formula  symmetry  theory  hole mass (at 9° from the normal to the bc plane) [m_e]  hole mass (at 9° from c) [m_e]  hole mass (along b) [m_e]
LuSbI₆  C2  r²SCAN+rVV10  0.77  1.5  1.7